DFT results

LAK run on Sc3AuIn2 [P4/mmm] finished: unit cell volume = 134.9 Å³, number of formula units Z = 1, volume per atom = 22.48 Å³
r²SCAN run on Sr2BiVO6 [Cmc21] finished: conventional cell volume (40 atoms) = 661.2 Å³
r²SCAN run on Y2TeSeF2 [C2/m] finished: unit cell volume = 547.3 Å³, number of formula units Z = 4
PBEsol run on wurtzite AlN [P63mc] finished: conventional cell volume (4 atoms) = 42.14 Å³
PBE+D3(BJ) run on HgCdSeTe [R3m] finished: unit cell volume (hexagonal axes) = 382.3 Å³, number of formula units Z = 3, volume per atom = 31.85 Å³
r²SCAN run on Mg2Ni9Ga6Al2 [R-3m] finished: volume of the conventional unit cell (hexagonal axes) = 757.0 Å³, number of formula units Z = 3, volume per atom = 13.28 Å³
r²SCAN run on Au2ZnBi [P21/m] finished: unit-cell volume (Z = 2) = 163.0 Å³, volume per atom = 20.38 Å³
vdW-DF3-opt1 run on WNi [Pmma] finished: cell volume (4 atoms) = 51.95 Å³